Calculated properties

HfV₂O₆ (Pbcn), gap: HSE06, wavelength: 589, thickness: 500 by r2SCAN+U → calculated Kane energy at the minimum direct band gap 0.00 eV
Rb₂Se₅ (P2₁2₁2₁) by r2SCAN+rVV10 → calculated Kane energy at the minimum direct band gap 0.00 eV, calculated optical absorption edge minus bandgap 0.14 eV